Calculated properties

Task: estimate the r2SCAN result for CrIr2Zn2 in No. 139.
Answer: total magnetic moment per atom 0.00 μB/atom

Q: What does r2SCAN give for RbAcPdO3 in C2/m?
A: The V/N is 17.8 Å³ per atom.